LaMn2BSi2 (P4/mmm, tetragonal), neutral La vacancy, 24-atom supercell, referenced to the pure elements
functional: r2SCAN+rVV10
energy of formation: 4.91 eV

LaAu6 (C2/c, monoclinic), neutral Au vacancy (site 1 of 3), 28-atom host supercell, Au-rich regime
functional: BEEF-vdW
remark: doubtful: it includes the strain energy of another functional's geometry
energy of formation: 0.30 eV